Computed values

- AgGa$_2$PSe$_2$ in #119: DFT (PBEsol) unit cell volume (Z = 2) 274.0 Å³
- SSiSr$_3$ in #221: MACE-MPA-0 (machine-learned potential) unit cell volume (5 atoms) 176.7 Å³
- KPZn in #194: PBE+D4 conventional cell volume 145.3 Å³, number of formula units Z 2
- AsCaMgPSr in #36: DFT (PBEsol) volume of the conventional unit cell (20 atoms) 504.9 Å³, volume per atom 25.24 Å³
- FeAl in P4/mmm: r2SCAN meta-GGA volume of the unit cell (2 atoms) 25.56 Å³
- GaInSe$_3$ in #12: r2SCAN meta-GGA cell volume V 500.3 Å³, number of atoms in the cell 20, volume per atom 25.01 Å³
- BS$_2$Y$_3$ in #70: r2SCAN meta-GGA conventional cell volume (96 atoms) 2004 Å³
- ReB2-type B$_2$Ru: r2SCAN meta-GGA cell volume V 53.22 Å³, number of atoms in the cell 6
- hexagonal CdTe: MACE-MPA-0 (machine-learned potential) conventional cell volume 147.4 Å³, number of formula units Z 2
- O$_5$Sc$_5$Si in #12: r2SCAN meta-GGA conventional cell volume 315.5 Å³, number of atoms in the cell 22
- AsGa$_2$InN$_2$ in #119: PBE+D3(BJ) unit cell volume (Z = 2) 198.6 Å³, volume per atom 16.55 Å³
- C$_2$Ta$_3$ in #166: r2SCAN meta-GGA unit cell volume (hexagonal axes, Z = 3) 190.7 Å³, volume per atom 12.71 Å³
- NiSi2 in Fm-3m: DFT (PBE) cell volume V (Z = 4) 161.3 Å³, volume per atom 13.44 Å³
- LuNi5 in P6/mmm: DFT (PBE) unit cell volume (6 atoms) 80.24 Å³
- HfIrPdSc in #216: rSCAN volume of the conventional unit cell 279.3 Å³, number of atoms in the cell 16
- Bi$_2$Mg$_7$O$_{10}$ in #4: r2SCAN+U conventional cell volume (38 atoms) 431.7 Å³
- ordered Mg$_{0.5}$Hg$_{0.5}$S in #166: r2SCAN+D3(BJ) cell volume V (hexagonal axes, 12 atoms) 282.7 Å³, volume per atom 23.56 Å³
- θ-Ni2Si in P63/mmc: GFN1-xTB (tight binding) unit cell volume 76.37 Å³, number of formula units Z 2
- In7Ga5O18 in P-62m: r2SCAN meta-GGA volume of the conventional unit cell (30 atoms) 354.3 Å³
- LaNRu$_2$Si$_2$ in #139: r2SCAN meta-GGA unit cell volume (12 atoms) 192.3 Å³
- CuHfRu$_2$ in #123: r2SCAN meta-GGA unit-cell volume 58.27 Å³, number of formula units Z 1
- Al$_4$AsB$_2$Sb$_5$ in #156: DFT (PBEsol) volume of the conventional unit cell 291.4 Å³, number of formula units Z 1
- AlCoN$_2$Ti$_4$ in #187: WC unit-cell volume (Z = 1) 97.46 Å³, volume per atom 12.18 Å³
- K$_2$MnO$_{12}$V$_4$ in #14: r2SCAN+U cell volume (Z = 2) 612.6 Å³
- TaW$_5$ in #65: HSE06 hybrid DFT unit cell volume (12 atoms) 193.2 Å³
- NiPtTe$_4$ in #10: rVV10 unit cell volume 152.0 Å³, number of formula units Z 1
- As$_2$SiZn in #21: r2SCAN meta-GGA unit-cell volume 857.6 Å³, number of formula units Z 10
- PtSe$_6$SnV in #156: rev-vdW-DF2 volume of the conventional unit cell 202.8 Å³, number of atoms in the cell 9
- Co$_4$NiZr in #216: r2SCAN meta-GGA cell volume 301.2 Å³, number of atoms in the cell 24
- AlLa$_3$O$_6$ in #36: r2SCAN+rVV10 unit cell volume 616.0 Å³, number of formula units Z 4
- Cs3KHf2O6 in Ama2: r2SCAN meta-GGA volume of the conventional unit cell 989.8 Å³, number of formula units Z 4
- LuPbPd in #216: r2SCAN meta-GGA cell volume (Z = 4) 288.1 Å³